Simulation summary

## TlFeS2 in C2/m
r²SCAN results
molecular-field ordering temperature: 2140 K
ΘCW: -2520 K
width of the magnon spectrum: 258 meV
speed of the fastest magnons: 100 km/s
slowest magnon speed: 12 km/s

## RuTa2O7F in Cmmm
r²SCAN results
molecular-field ordering temperature: 748 K
ΘCW: -563 K
width of the magnon spectrum: 190 meV
speed of the fastest magnons: 110 km/s
slowest magnon speed: 3.3 km/s

## intermetallic LuNi4Au in F-43m
r²SCAN results
molecular-field ordering temperature: 192 K
ΘCW: 192 K

## intermetallic Ti4CrBi2 in I4/mcm
r²SCAN results
molecular-field ordering temperature: 281 K
ΘCW: 281 K
width of the magnon spectrum: 238 meV

## intermetallic ScTiAl4 in F-43m
r²SCAN results
molecular-field ordering temperature: 382 K
ΘCW: 382 K
width of the magnon spectrum: 342 meV

## Fe4O3F5 in P-1
r2SCAN+U results
molecular-field ordering temperature: 709 K
ΘCW: -829 K

## FeGeF4 in C2/c
r2SCAN+U+rVV10 results
molecular-field ordering temperature: 23 K
ΘCW: 16 K
width of the magnon spectrum: 5.7 meV
speed of the fastest magnons: 0.58 km/s

## intermetallic ScTi2Pd2In3 in Amm2
r²SCAN results
molecular-field ordering temperature: 211 K
ΘCW: 147 K

## La2CoAgGa in P21/m
r²SCAN results
molecular-field ordering temperature: 916 K
ΘCW: 916 K
width of the magnon spectrum: 1060 meV

## copper iron sulfide CuFe2S4 in R3m
r²SCAN results
molecular-field ordering temperature: 374 K
ΘCW: 283 K

## Co2SbTe3 in Pm
r²SCAN results
molecular-field ordering temperature: 293 K
ΘCW: 292 K
width of the magnon spectrum: 382 meV

## C8H11FeO5 in P21/m
r2SCAN+rVV10 results
molecular-field ordering temperature: 273 K
ΘCW: -293 K
width of the magnon spectrum: 27 meV
speed of the fastest magnons: 14 km/s

## Na6VBr6Cl2 in Fm-3m
r2SCAN+U+rVV10 results
molecular-field ordering temperature: 0.66 K
ΘCW: -2.0 K
width of the magnon spectrum: 0.23 meV

## magnesium zinc nickel oxide Mg14ZnNiO16 in P4/mmm
r²SCAN results
molecular-field ordering temperature: 241 K
ΘCW: -226 K
width of the magnon spectrum: 67 meV
speed of the fastest magnons: 43 km/s
slowest magnon speed: 1.6 km/s

## intermetallic YbCr4Al8 in I4/mmm
r²SCAN results
molecular-field ordering temperature: 2610 K

## MnAsSe in P21/c
r²SCAN results
molecular-field ordering temperature: 531 K
ΘCW: 531 K